DFT results

| Formula | Space group | Case | Method | Result |
|---|---|---|---|---|
| Ru3W | I4/mmm, tetragonal | - | r²SCAN | formation energy 0.01 eV per atom |
| I8Pu3Rb | R-3m, rhombohedral | - | r2SCAN+rVV10 | site moments (Pu) 5.43 μB |
| ordered CrTa0.5Nb0.5C2 | R-3m, rhombohedral | R-3m ordering, 20% unlike pairs | PBEsol | volume 9.7 Å³ per atom |
| GeSe2Sr | Pmc21, orthorhombic | - | the RPA on the volume (on r2SCAN's orbitals) | volume by the RPA 25.59 Å³ per atom |
| orthorhombic Fe3B | Pnma | - | r²SCAN | rms displacement at 298 K (Fe, a) 0.062 Å; rms displacement at 298 K (Fe, b) 0.064 Å; rms displacement at 298 K (Fe, c) 0.065 Å; rms displacement at 298 K (B, a) 0.068 Å; rms displacement at 298 K (B, b) 0.074 Å; rms displacement at 298 K (B, c) 0.077 Å |
| NiSnU | F-43m, cubic | - | r²SCAN | mean Bader charge (U) 1.40 e; mean Bader charge (Ni) -0.88 e; mean Bader charge (Sn) -0.52 e |
| Sc5SbTe5 | C2/m | interstitial C | r2SCAN+rVV10 | binding energy of one added C atom -2.13 eV; volume that one added C atom takes up 22.8 Å³; change of the cell's net moment with one C atom added 0.00 μB |
| AsInS3 | Pnma, orthorhombic | - | r2SCAN+rVV10 shifted to the HSE06 gap | calculated onset above band gap 0.23 eV; onset of direct absorption at 10 per μm 2.50 eV; direct absorption at 589 nm 4.8 per μm; efficiency of an ideal solar cell 0.5 μm thick by direct absorption 22.1 % |
| Cr2LiO8Y | I-4m2, tetragonal | - | HSE06 | calculated band gap 3.45 eV |
| Er2TeS2 | Immm | - | HSE06+D3 | volume 27.8 Å³ per atom |
| AlGeP | P3m1, trigonal | - | r²SCAN | electron Frohlich coupling 0.149; electron polaron binding 8.2 meV; electron polaron mass 0.37 m_e; hole Frohlich coupling 0.146; hole polaron binding 8.1 meV; hole polaron mass 0.45 m_e |
| C2Cl4N3P | Cmcm, orthorhombic | at a pressure of 0.5 GPa | r2SCAN+rVV10 | volume 18.3 Å³ per atom |